Y8Zn2In (C2/m) by DFT-r2SCAN => convex hull distance ΔE_hull 47 meV atom⁻¹, cohesive energy of the solid 3.72 eV/atom, total density of states (TDOS) at EF 0.81 per eV per atom, bare Sommerfeld coefficient 20.9 mJ/(mol K²), ρ_calc 5.17 g/cm3
HfThSr2P4 (P2/m) by r²SCAN+rVV10 => convex hull distance ΔE_hull 43 meV atom⁻¹, cohesive energy of the solid 5.36 eV/atom, total density of states (TDOS) at EF 0.008 per eV per atom, bare Sommerfeld coefficient 0.16 mJ/(mol K²), ρ_calc 5.89 g/cm3, E_form (SOC) -1.475 eV/atom
Cu5In (P4/mmm) by DFT-r2SCAN => convex hull distance ΔE_hull 69 meV atom⁻¹, cohesive energy of the solid 3.60 eV/atom, total density of states (TDOS) at EF 0.30 per eV per atom, bare Sommerfeld coefficient 4.20 mJ/(mol K²), ρ_calc 9.12 g/cm3
InPd6Y (P4/mmm) by DFT-r2SCAN => convex hull distance ΔE_hull 14 meV atom⁻¹, cohesive energy of the solid 4.57 eV/atom, total density of states (TDOS) at EF 0.64 per eV per atom, bare Sommerfeld coefficient 12.00 mJ/(mol K²), ρ_calc 10.53 g/cm3
In2ZnTi9 (P4/mmm) by DFT-r2SCAN => convex hull distance ΔE_hull 18 meV atom⁻¹, cohesive energy of the solid 4.19 eV/atom, total density of states (TDOS) at EF 0.61 per eV per atom, bare Sommerfeld coefficient 17.3 mJ/(mol K²), ρ_calc 5.58 g/cm3
WV2Nb (P4/mmm) by DFT-r2SCAN => convex hull distance ΔE_hull 80 meV atom⁻¹, cohesive energy of the solid 5.94 eV/atom, total density of states (TDOS) at EF 1.15 per eV per atom, bare Sommerfeld coefficient 10.88 mJ/(mol K²), ρ_calc 10.43 g/cm3, E_form (SOC) -0.001 eV/atom
Cu2Ba2P2Te2O13 (C2/c) by DFT-r2SCAN => CV at 50 K 92 J/(mol K), CV at 100 K 193 J/(mol K), CV at 200 K 313 J/(mol K), CV at 298 K 384 J/(mol K), CV at 600 K 472 J/(mol K), CV at 1000 K 504 J/(mol K)
TiGeO4 (P2/c) by r²SCAN, quasi-harmonic to first order, at constant pressure, with the electrons' part, if any => constant-pressure heat capacity Cp at 300 K computed with the r2SCAN functional 107.4 J/(mol K)
Ti3Sn (Pmmn) by DFT-r2SCAN => convex hull distance ΔE_hull 24 meV atom⁻¹, total density of states (TDOS) at EF 0.55 per eV per atom, bare Sommerfeld coefficient 5.16 mJ/(mol K²), ρ_calc 6.02 g/cm3, E_form (SOC) -0.319 eV/atom [lab value: Ti3Sn (P63/mmc): density 6 g/cm³]
(11-20) Al3Cu2Ni2 surface (R3m), 5.4 Å film by PBEsol+DMFT (remark: doubtful: the k-mesh, or the interpolation on it, may be too coarse) => linear specific heat coefficient γ 9.555 mJ/(mol K²)
AlAu3Pd6 (P21/m) by DFT-r2SCAN => convex hull distance ΔE_hull 1 meV atom⁻¹, cohesive energy of the solid 4.17 eV/atom, total density of states (TDOS) at EF 0.49 per eV per atom, bare Sommerfeld coefficient 11.5 mJ/(mol K²), ρ_calc 13.43 g/cm3, E_form (SOC) -0.330 eV/atom
GaMgLa2 (Cmcm) by DFT-r2SCAN => convex hull distance ΔE_hull 0.0 meV atom⁻¹, cohesive energy of the solid 3.53 eV/atom, total density of states (TDOS) at EF 0.74 per eV per atom, bare Sommerfeld coefficient 6.96 mJ/(mol K²), ρ_calc 5.52 g/cm3
ZrAu2Zn2 (Cmcm) by DFT-r2SCAN => convex hull distance ΔE_hull 39 meV atom⁻¹, cohesive energy of the solid 3.48 eV/atom, total density of states (TDOS) at EF 0.30 per eV per atom, bare Sommerfeld coefficient 3.55 mJ/(mol K²), ρ_calc 11.94 g/cm3, E_form (SOC) -0.407 eV/atom
GdO2H2Cl (P21/m) by DFT-r2SCAN => CV at 50 K 19.8 J/(mol K), CV at 100 K 47.4 J/(mol K), CV at 200 K 82.2 J/(mol K), CV at 298 K 101.4 J/(mol K), CV at 600 K 123.0 J/(mol K), CV at 1000 K 131.4 J/(mol K)
Ga2Al3P5 (Imm2) by DFT-r2SCAN => lowest optical phonon frequency at Γ (imaginary shown as negative) 95.41 cm⁻¹, αV/3 (300 K) 3.688 ppm/°C, Grüneisen coefficient at a temperature of 300 K 0.584, constant-pressure heat capacity at 300 K 209.7 J/(mol K), third-law entropy at 298.15 K 226.0 J/(mol K)
ReTi2 (P-3m1) by PBEsol+DMFT => linear specific heat coefficient γ 8.154 mJ/(mol K²)
Al3InP2As2 (Pmm2) by DFT-r2SCAN => lowest optical phonon frequency at Γ (imaginary shown as negative) 69.02 cm⁻¹, αV/3 (300 K) 4.048 ppm/°C, Grüneisen coefficient at a temperature of 300 K 0.601, constant-pressure heat capacity at 300 K 174.40 J/(mol K), third-law entropy at 298.15 K 210.00 J/(mol K)
AuCoCaGe2 (F222) by PBEsol+DMFT => linear specific heat coefficient γ 25.260 mJ/(mol K²)
NiAs-type VP (P63/mmc), started as NiAs type by PBEsol+DMFT => linear specific heat coefficient γ 4.194 mJ/(mol K²)
ZnCdS2 (P-4m2) by a learned potential, harmonic, at constant volume, without any electrons' part, on a structure that the potential relaxed and DFT didn't => harmonic heat capacity at 298 K by a learned potential 90.8 J/(mol K)
Mn2Ca3Si3O12 (I41/a) by r²SCAN+U => CV at 50 K 26 J/(mol K), CV at 100 K 112 J/(mol K), CV at 200 K 260 J/(mol K), CV at 298 K 346 J/(mol K), CV at 600 K 446 J/(mol K), CV at 1000 K 478 J/(mol K)
MgNi4Ge6 (I-42m) by DFT-r2SCAN => convex hull distance ΔE_hull 120 meV atom⁻¹, cohesive energy of the solid 4.09 eV/atom, total density of states (TDOS) at EF 0.44 per eV per atom, bare Sommerfeld coefficient 11.6 mJ/(mol K²), ρ_calc 6.89 g/cm3
YLa2Ca (R-3m) by DFT-r2SCAN => convex hull distance ΔE_hull 40 meV atom⁻¹, cohesive energy of the solid 3.48 eV/atom, total density of states (TDOS) at EF 1.03 per eV per atom, bare Sommerfeld coefficient 9.76 mJ/(mol K²), ρ_calc 4.45 g/cm3
BiInAg6 (P-6m2) by DFT-r2SCAN => convex hull distance ΔE_hull 58 meV atom⁻¹, cohesive energy of the solid 2.71 eV/atom, total density of states (TDOS) at EF 0.27 per eV per atom, bare Sommerfeld coefficient 5.12 mJ/(mol K²), ρ_calc 10.33 g/cm3, E_form (SOC) 0.040 eV/atom